[r2SCAN+SOC] Ni12Zn3Al (space group P4/mmm): magnetic anisotropy constant = -0.073 MJ/m³, magnetic anisotropy energy = -0.0067 meV per magnetic atom, spin magnetisation = 0.35 T
[r2SCAN+SOC] C10H14ClMnN5O5 (space group P-1): magnetic anisotropy constant = 0.0099 MJ/m³, magnetic anisotropy energy = 0.021 meV per magnetic atom
[r2SCAN+SOC] Sc2MnSi (space group Amm2): magnetic anisotropy constant = 0.11 MJ/m³, magnetic anisotropy field = 0.67 T, magnetic hardness parameter = 0.90, bound on the energy product = 34 kJ/m³, spin magnetisation = 0.41 T
[r2SCAN+SOC] SrPtGeO6 (space group P-31c): magnetic anisotropy constant = -18.8 MJ/m³, magnetic anisotropy energy = -14 meV per magnetic atom
[r2SCAN+SOC] La2MnNi3P4 (space group P-4m2): magnetic anisotropy constant = -0.25 MJ/m³, magnetic anisotropy energy = -0.25 meV per magnetic atom
[r2SCAN+SOC] SrRuSbO6 (space group P312): magnetic anisotropy constant = 1.11 MJ/m³, magnetic anisotropy energy = 0.89 meV per magnetic atom
[r2SCAN+SOC] Fe7Al2 (space group P-3m1): magnetic anisotropy constant = 0.50 MJ/m³, magnetic anisotropy energy = 0.049 meV per magnetic atom, magnetic anisotropy field = 0.68 T, magnetic hardness parameter = 0.43, bound on the energy product = 636 kJ/m³, spin magnetisation = 1.86 T
[r2SCAN+SOC] MnNbO4 (space group C2/m): magnetic anisotropy constant = 1.27 MJ/m³, magnetic anisotropy energy = 0.61 meV per magnetic atom